Simulation summary

## ordered Zr$_{0.5}$Ti$_{0.5}$Co [Cmcm]
DFT-r2SCAN results
plasma energy: 4.19 eV
Fermi velocity v$_F$ (rms): 4.31 ×10⁵ m/s
ρ$_{0λ}$ product: 12.8 ×10⁻¹⁶ Ω m²
smallest intraband plasma frequency: 4.00 eV
maximum plasma frequency: 4.30 eV
resistivity–mean free path product along the best axis: 12.2 ×10⁻¹⁶ Ω m²

## L12 TaRh3 [Pm-3m]
DFT-r2SCAN results
plasma energy: 5.70 eV
Fermi velocity v$_F$ (rms): 6.23 ×10⁵ m/s
ρ$_{0λ}$ product: 9.97 ×10⁻¹⁶ Ω m²

## Ca3Ag2Zn4 [C2/m]
DFT-r2SCAN results
plasma energy: 5.40 eV
Fermi velocity v$_F$ (rms): 6.65 ×10⁵ m/s
ρ$_{0λ}$ product: 12.0 ×10⁻¹⁶ Ω m²
smallest intraband plasma frequency: 4.81 eV
maximum plasma frequency: 5.89 eV
resistivity–mean free path product along the best axis: 9.70 ×10⁻¹⁶ Ω m²

## In$_2$Mg$_4$Ba [R$\bar{3}$m]
DFT-r2SCAN results
plasma energy: 3.57 eV
Fermi velocity v$_F$ (rms): 5.83 ×10⁵ m/s
ρ$_{0λ}$ product: 23.5 ×10⁻¹⁶ Ω m²
smallest intraband plasma frequency: 2.79 eV
maximum plasma frequency: 3.91 eV
resistivity–mean free path product along the best axis: 20.1 ×10⁻¹⁶ Ω m²

## CoTaSi [Pnma]
DFT-r2SCAN results
plasma energy: 1.48 eV
Fermi velocity v$_F$ (rms): 2.23 ×10⁵ m/s
ρ$_{0λ}$ product: 55.0 ×10⁻¹⁶ Ω m²
smallest intraband plasma frequency: 1.18 eV
maximum plasma frequency: 1.75 eV
resistivity–mean free path product along the best axis: 41.2 ×10⁻¹⁶ Ω m²

## Al$_4$Au$_3$MgY$_2$ [P$\bar{4}$m2]
DFT-r2SCAN results
plasma energy: 5.08 eV
Fermi velocity v$_F$ (rms): 6.80 ×10⁵ m/s
ρ$_{0λ}$ product: 13.7 ×10⁻¹⁶ Ω m²
smallest intraband plasma frequency: 4.14 eV
maximum plasma frequency: 5.49 eV
resistivity–mean free path product along the best axis: 11.8 ×10⁻¹⁶ Ω m²

## Bi$_3$YLa$_2$ [Immm]
r2SCAN+rVV10 results
plasma energy: 1.39 eV
Fermi velocity v$_F$ (rms): 5.12 ×10⁵ m/s
ρ$_{0λ}$ product: 133 ×10⁻¹⁶ Ω m²
smallest intraband plasma frequency: 1.38 eV
maximum plasma frequency: 1.41 eV
resistivity–mean free path product along the best axis: 131 ×10⁻¹⁶ Ω m²

## La3Pd2Au4 [C2/m]
DFT-r2SCAN results
plasma energy: 3.92 eV
Fermi velocity v$_F$ (rms): 4.69 ×10⁵ m/s
ρ$_{0λ}$ product: 16.3 ×10⁻¹⁶ Ω m²
smallest intraband plasma frequency: 3.42 eV
maximum plasma frequency: 4.20 eV
resistivity–mean free path product along the best axis: 14.6 ×10⁻¹⁶ Ω m²

## MgSc$_6$Sb$_2$ [P$\bar{6}$2m]
DFT-r2SCAN results
plasma energy: 1.99 eV
Fermi velocity v$_F$ (rms): 2.20 ×10⁵ m/s
ρ$_{0λ}$ product: 30.0 ×10⁻¹⁶ Ω m²
smallest intraband plasma frequency: 1.46 eV
maximum plasma frequency: 2.76 eV
resistivity–mean free path product along the best axis: 16.5 ×10⁻¹⁶ Ω m²

## LaTiSb3 [Pbcm]
r2SCAN+rVV10 results
plasma energy: 3.35 eV
Fermi velocity v$_F$ (rms): 5.25 ×10⁵ m/s
ρ$_{0λ}$ product: 26.0 ×10⁻¹⁶ Ω m²
smallest intraband plasma frequency: 1.18 eV
maximum plasma frequency: 4.07 eV
resistivity–mean free path product along the best axis: 18.4 ×10⁻¹⁶ Ω m²

## Sc4PdPt5 [C2/m]
DFT-r2SCAN results
plasma energy: 3.63 eV
Fermi velocity v$_F$ (rms): 4.11 ×10⁵ m/s
ρ$_{0λ}$ product: 16.7 ×10⁻¹⁶ Ω m²
smallest intraband plasma frequency: 3.01 eV
maximum plasma frequency: 3.91 eV
resistivity–mean free path product along the best axis: 14.6 ×10⁻¹⁶ Ω m²

## Pd$_{19}$Ge$_{12}$ [C2]
DFT-r2SCAN results
plasma energy: 2.48 eV
Fermi velocity v$_F$ (rms): 3.36 ×10⁵ m/s
ρ$_{0λ}$ product: 29.3 ×10⁻¹⁶ Ω m²
smallest intraband plasma frequency: 2.28 eV
maximum plasma frequency: 2.64 eV
resistivity–mean free path product along the best axis: 27.2 ×10⁻¹⁶ Ω m²